Formula; Symmetry; System; Functional; Remark; Result
CdGaSbS; R3m; Sb(S), under the most favorable growth conditions for the defect; r2SCAN+rVV10 with HSE06 band edges; -; "defect formation energy at the valence band maximum (q = 0) 0.79 eV; defect formation energy at the valence band maximum (q = -1) 0.82 eV"
a-Al-N (50 at.% N, balance Al); -; Mo(Al), site average; r2SCAN meta-GGA; "the same calculation in HSE06 failed its lab check in oxides; a learned potential made the glass"; "charge-state transition level (3+/2+) referenced to the VBM -0.15 eV; charge-state transition level (2+/+) referenced to the VBM 0.64 eV; charge-state transition level (+/0) referenced to the VBM 1.58 eV; acceptor ionization energy (0/-) 2.21 eV"
Ba2Bi2CuMgF14; C2/c; -; r2SCAN meta-GGA; -; "energy above the ground-state hull 65 meV/atom; atomisation energy per atom 4.44 eV per atom; ρ_calc 5.73 g/cm^3; ΔH_f (incl. SOC) -3.055 eV per atom"
Sr2ZnO3; Immm; -; r2SCAN meta-GGA; -; atomic volume 14.9 Å3/atom
CrNpOSe2; C2/m; Mössbauer signal from 237Np nuclei; r2SCAN meta-GGA; -; isomer shift (IS) at the Np site relative to NpAl2 24 mm/s
ZnTl2Se4; P-42m; -; DFT (PBEsol); -; lowest zone-centre optic mode frequency (negative when imaginary) 36.81 1/cm
MgNiPt2; Cmmm; -; r2SCAN meta-GGA; -; "ρλ figure of merit along the worst transport axis 10.3 ×10⁻¹⁶ Ω m²; current spin polarization 21 %"
C14H24Cl12MnN8Nb6; Fm-3m; -; r2SCAN+rVV10; -; "average phonon frequency of the Mn atoms 166 1/cm; average phonon frequency of the Nb atoms 223 1/cm; average phonon frequency of the C atoms 716 1/cm; average phonon frequency of the N atoms 596 1/cm; average phonon frequency of the H atoms 1675 1/cm; average phonon frequency of the Cl atoms 210 1/cm"
Na3As-type lithium phosphide; -; C(P); r2SCAN with HSE06 band edges; -; emission FWHM at room temperature for hole capture in charge state -1 0.34 eV
Sr3CaMnO6; R-3c; -; r2SCAN+U; -; "elastic tensor component C11 197 GPa; elastic tensor component C12 72.1 GPa; elastic tensor component C13 55.9 GPa; elastic tensor component C33 263 GPa; elastic tensor component C44 66.8 GPa; elastic tensor component C14 3.0 GPa"
Bi3InS6; Cmc21; -; r2SCAN+SOC; The undoped crystal's own electrons and holes change the coefficient by 10 μV/K or more up to 10¹⁸ per cm³ at 900 K, and the second set's often at heavier doping and lower temperature too. Those values hang on the gap, and on giving electrons and holes the same relaxation time. r2SCAN usually makes a gap too narrow. HSE06 gives these bands a gap of 1.46 eV; "Seebeck tensor component S_aa at 600 K without doping 309 uV/K; Seebeck tensor component S_aa at 900 K without doping 156 uV/K; S_b (undoped, 600 K) -553 uV/K; S_b (undoped, 900 K) -344 uV/K; c-axis Seebeck coefficient α_c (undoped, T = 600 K) -396 uV/K; c-axis Seebeck coefficient α_c (undoped, T = 900 K) -296 uV/K"
AlP/Ga0.8125Al0.1875As heterostructure on GaAs(001); -; -; HSE06+SOC; -; "conduction-band offset (Ga0.8125Al0.1875As minus AlP) 0.465 eV; valence-band offset (AlP minus Ga0.8125Al0.1875As) -0.817 eV; computed band gap of AlP 1.89 eV; computed band gap of Ga0.8125Al0.1875As 1.53 eV"
TeF4 (tellurium tetrafluoride); P212121; -; r2SCAN meta-GGA; -; "refractive index n_a (E ∥ a) 1.580; index of refraction for b-polarized light 1.706; refractive index for polarisation parallel to the c-axis 1.642"
K2ZrSi3O9; P63/m; H(i); HSE06 hybrid DFT; -; "charge-state transition level (+/-) referenced to the VBM 4.54 eV; charge-state transition level (+/-) under the CBM 2.14 eV"
Sr2Zn2Sb3; C2/m; -; r2SCAN+rVV10; -; "effective mass of electrons along the crystallographic b axis 0.13 m_0; effective electron mass at 11° to the ab-plane normal 0.37 m_0; m_e* (11° from [100]) 1.2 m_0"
LaScCu2; R-3m; -; r2SCAN meta-GGA; -; heat of formation -0.15 eV per atom